Sc3Ni20B6 (space group No. 225) was studied in r2SCAN, where its L* equals 79, its CIE a* equals 1, its CIELAB b* (+ yellow, − blue) equals 6 and its CIELAB chroma equals 7. SrNiZn (space group No. 12) was studied in r2SCAN, where its L* equals 79, its CIE a* equals -1, its CIELAB b* (+ yellow, − blue) equals 0.00 and its CIELAB chroma equals 1. Within r2SCAN, La4AgGeN (space group No. 63) is found to have a L* of 73, a CIE a* of 1, a CIELAB b* (+ yellow, − blue) of 2 and a CIELAB chroma of 2. Within r2SCAN, LaPdPt2Ga2 (space group No. 65) is found to have a L* of 80, a CIE a* of -4, a CIELAB b* (+ yellow, − blue) of 12 and a CIELAB chroma of 13. ZrFe4Ga (space group No. 216) was studied in r2SCAN, where its L* equals 80, its CIE a* equals 0.00, its CIELAB b* (+ yellow, − blue) equals 5 and its CIELAB chroma equals 6. MgHf4Pd15 (space group No. 123) was studied in r2SCAN, where its L* equals 82, its CIE a* equals -2, its CIELAB b* (+ yellow, − blue) equals -3 and its CIELAB chroma equals 4. Pd4AuTe (space group No. 65) was studied in r2SCAN, where its L* equals 83, its CIE a* equals -2, its CIELAB b* (+ yellow, − blue) equals 5 and its CIELAB chroma equals 6. Ce2Ni7P4 (space group No. 31) was studied in r2SCAN, where its L* equals 75, its CIE a* equals 2, its CIELAB b* (+ yellow, − blue) equals 6 and its CIELAB chroma equals 6. Within r2SCAN, LaYIn6 (space group No. 187) is found to have a L* of 87, a CIE a* of 0.00, a CIELAB b* (+ yellow, − blue) of 7 and a CIELAB chroma of 7. Zr3Ag2Ga4 (space group C2/m) was studied in r2SCAN, where its L* equals 75, its CIE a* equals 1, its CIELAB b* (+ yellow, − blue) equals 3 and its CIELAB chroma equals 3. Zr3Rh2PdIn2Al (space group No. 38) was studied in r2SCAN, where its L* equals 79, its CIE a* equals -2, its CIELAB b* (+ yellow, − blue) equals 3 and its CIELAB chroma equals 4. YAuAl3 (space group No. 107) was studied in r2SCAN, where its L* equals 81, its CIE a* equals 0.00, its CIELAB b* (+ yellow, − blue) equals 1 and its CIELAB chroma equals 1.